{"formula": "CsLi3Ta3NbS12", "sg": "R-3", "xc": "MACE-MPA-0 (machine-learned potential)", "unit-cell volume (hexagonal axes) [Å³]": 1234, "number of formula units Z": 3, "volume per atom [Å³]": 20.57}
{"formula": "MnFeP4", "sg": "P2/m", "xc": "DFT-PBE", "volume of the conventional unit cell (Z = 1) [Å³]": 78.24, "volume per atom [Å³]": 13.04}
{"formula": "Ta3Ni", "sg": "P4/mmm", "xc": "DFT-r2SCAN", "volume of the conventional unit cell (Z = 1) [Å³]": 64.76}
{"formula": "Na4Ba2SrCaBi4", "sg": "C2/m", "xc": "DFT-HSE06", "unit cell volume [Å³]": 817.3, "number of formula units Z": 2}
{"formula": "ordered ZnS0.8Se0.2", "sg": "R3m", "xc": "MACE-MPA-0 (machine-learned potential)", "volume of the unit cell (hexagonal axes) [Å³]": 626.4, "number of atoms in the cell": 30, "volume per atom [Å³]": 20.88}
{"formula": "InCr4S8", "sg": "F-43m", "xc": "DFT-r2SCAN", "unit cell volume [Å³]": 1021, "number of formula units Z": 4}
{"formula": "V3GaC2", "sg": "P63/mmc", "xc": "DFT-r2SCAN", "conventional cell volume [Å³]": 129.8, "number of atoms in the cell": 12, "volume per atom [Å³]": 10.82}
{"formula": "Co3Cu5", "sg": "P4/mmm", "xc": "DFT-PBEsol", "unit cell volume [Å³]": 88.00, "number of atoms in the cell": 8, "volume per atom [Å³]": 11.00}
{"formula": "BaPd4CuPb3", "sg": "Cmcm", "xc": "DFT-r2SCAN", "unit cell volume (Z = 4) [Å³]": 817.6}
{"formula": "Bi3ScS6", "sg": "R-3", "xc": "DFT-HSE06", "unit cell volume (hexagonal axes, Z = 6) [Å³]": 1589}
{"formula": "Ba4Au", "sg": "Pm-3m", "xc": "r²SCAN+D3(BJ)-ATM", "volume of the conventional unit cell [Å³]": 278.2, "number of formula units Z": 1}
{"formula": "Ta2Nb5", "sg": "I4/mmm", "xc": "DFT-r2SCAN", "conventional cell volume (14 atoms) [Å³]": 252.2, "volume per atom [Å³]": 18.01}
{"formula": "BaCaNb2O6", "sg": "P4/mmm", "xc": "DFT-PBEsol", "unit cell volume (10 atoms) [Å³]": 130.5}
{"formula": "InAl2C", "sg": "P63/mmc", "xc": "DFT-PBEsol", "unit-cell volume [Å³]": 117.5, "number of formula units Z": 2, "volume per atom [Å³]": 14.69}
{"formula": "NiAs-type ScTe", "xc": "DFT-HSE06", "cell volume V (4 atoms) [Å³]": 101.4}
{"formula": "TaRhSi", "sg": "Pnma", "xc": "DFT-r2SCAN", "conventional cell volume (12 atoms) [Å³]": 173.8, "volume per atom [Å³]": 14.48}
{"formula": "ZnGeAs2", "sg": "R3m", "xc": "PET-OMAD-S (machine-learned potential)", "cell volume V (hexagonal axes, 12 atoms) [Å³]": 271.5}
{"formula": "YZrP", "sg": "I4/mmm", "xc": "DFT-r2SCAN", "volume of the unit cell (12 atoms) [Å³]": 251.0}
{"formula": "TiCrMn", "sg": "Amm2", "xc": "DFT-r2SCAN", "conventional cell volume [Å³]": 328.1, "number of formula units Z": 8, "volume per atom [Å³]": 13.67}
{"formula": "ZrSiO4", "sg": "P63mc", "xc": "rigid-ion Morse (force field)", "unit cell volume [Å³]": 292.5, "number of atoms in the cell": 12}
{"formula": "SrCaMg2Au4", "sg": "R-3m", "xc": "DFT-r2SCAN", "unit-cell volume (hexagonal axes) [Å³]": 564.2, "number of formula units Z": 3, "volume per atom [Å³]": 23.51}
{"formula": "wurtzite SnC", "xc": "DFT-PBE", "volume of the conventional unit cell [Å³]": 65.63, "number of formula units Z": 2}
{"formula": "Sc2RhGe2", "sg": "C2/m", "xc": "DFT-r2SCAN", "conventional cell volume (Z = 4) [Å³]": 358.0}
{"formula": "RbTl2TaCl8", "sg": "P2/m", "xc": "r²SCAN+rVV10", "cell volume (12 atoms) [Å³]": 372.5}
{"formula": "Na4WO5", "sg": "C2/c", "xc": "DFT-r2SCAN", "cell volume (Z = 4) [Å³]": 562.8}
{"formula": "Hf7WC8", "sg": "Fm-3m", "xc": "DFT-r2SCAN", "unit-cell volume [Å³]": 776.3, "number of formula units Z": 4}
{"formula": "Nd4Cu3MoO12", "sg": "Pmn21", "xc": "DFT-r2SCAN", "unit cell volume (Z = 2) [Å³]": 569.6, "volume per atom [Å³]": 14.24}
{"formula": "Ti2AlC MAX phase", "sg": "P63/mmc", "xc": "DFT-PBEsol", "unit cell volume (Z = 2) [Å³]": 108.9}
{"formula": "Ta6WB7", "sg": "C2/m", "xc": "DFT-r2SCAN", "volume of the unit cell [Å³]": 333.0, "number of formula units Z": 2}
{"formula": "C3H20N4S10", "sg": "Fmm2", "xc": "r²SCAN+rVV10", "unit cell volume [Å³]": 1996, "number of atoms in the cell": 148}
{"formula": "Ac6IrO12", "sg": "R-3", "xc": "DFT-r2SCAN", "volume of the unit cell (hexagonal axes) [Å³]": 1004, "number of atoms in the cell": 57, "volume per atom [Å³]": 17.61}
{"formula": "BaAu2F8", "sg": "I422", "xc": "DFT-r2SCAN", "cell volume (Z = 2) [Å³]": 404.4}